Simulation summary

formula  symmetry  functional  remark  result
PdZn on GaN(10-10)  -  r2SCAN with HSE06 band edges  this method failed its lab check  Φ_Bn 1.38 eV; Φ_Bp 1.77 eV
NaBa4Bi3O12  Im-3m, cubic  HSE06  -  calculated SOC-corrected band gap 2.13 eV
Ca2BiF2  I4/mmm, tetragonal  r²SCAN  -  wavelength of the reflectance dip 440 nm; minimum reflectance of the dip 7 %
La2IrGa8  P4/mmm  r²SCAN  -  ratio of absorption cross-section to particle volume for a small sphere suspended in water at wavelengths of 400 to 700 nm 16 μm²/μm³; ratio of absorption cross-section to particle volume for a small sphere suspended in water at wavelengths of 700 to 1350 nm 4.0 μm²/μm³
ordered AlAs0.5Sb0.5  Pmn21, orthorhombic  PBEsol  doubtful  average electronic part of the relative permittivity 10.95; orientation-averaged phonon thermal conductivity at 300 K 28.20 W m-1 K-1; isotopically pure lattice thermal conductivity κ_pure at 300 K, averaged over x, y and z 28.57 W m-1 K-1; isotropically averaged refractive index n(λ → ∞) 3.310
ordered In0.5Ga0.5Sb  P3m1, trigonal  PBEsol  -  min. optical phonon freq. at Γ (imag. as negative) 31.50 cm⁻¹
RbLiZrBr6  P-31c, trigonal  HSE06  -  calculated smallest direct gap 4.11 eV; calculated SOC-corrected band gap 3.93 eV; calculated E_g^dir (with SOC) 3.93 eV
Tl2Pb2Se3  C2/m, monoclinic  r2SCAN+rVV10  -  EFG V_zz (Tl) -8.25 ×10²¹ V/m²; EFG asymmetry (Tl) 0.16; EFG V_zz (Pb) -22.4 ×10²¹ V/m²; EFG asymmetry (Pb) 0.01